Simulation summary

Calculations on CsTlTa2S6 (P3m1) with DFT-r2SCAN yield a cell volume V of 270.4 Å³ and a number of formula units Z of 1.
With SevenNet-0 (machine-learned potential), we obtain for YScAg4 (C2/m) a cell volume V of 246.8 Å³ and a number of formula units Z of 2.